Q: What does vdW-DF3-opt2 give for MnGeO3 (manganese metagermanate) (Pbca) (remark: in its own antiferromagnetic order)?
A: The net moment is 0.00 μB/formula unit.

Q: What does r²SCAN give for IrO2 (Pbcn)?
A: The net moment is 0.00 μB/formula unit.

Task: estimate the r²SCAN result for Ca6Sn2ON (Fm-3m).
Answer: net moment 0.00 μB/formula unit

Task: estimate the r²SCAN result for Mn5Nb2Ti3 (C2/m) (remark: the magnetic order is undecided).
Answer: net moment 3.72 μB/formula unit

Q: What does r²SCAN give for LiC6 (P-6m2)?
A: The net moment is 0.00 μB/formula unit.

Task: estimate the rev-vdW-DF2 result for O6Pb3Ti (I4mm).
Answer: net moment 0.00 μB/formula unit

Q: What does r2SCAN+rVV10 give for Ba2CuN3Zr (Pmma)?
A: The net moment is 0.00 μB/formula unit.

Task: estimate the HSE06 result for CdCu4S8Sn2Zn (P-42m).
Answer: net moment 0.00 μB/formula unit

Q: What does r²SCAN give for O3RbSb (Pn-3)?
A: The net moment is 0.00 μB/formula unit.

Q: What does GGA-PBE give for CoCrPt2 (P4/mmm)?
A: The net moment is 1.2 μB/formula unit.

Q: What does r²SCAN give for Y2AgF7 (R-3m)?
A: The net moment is 0.00 μB/formula unit.

Task: estimate the OFR2 result for L21 MnFe2Ga (Fm-3m) (remark: not the ground state).
Answer: net moment 2.05 μB/formula unit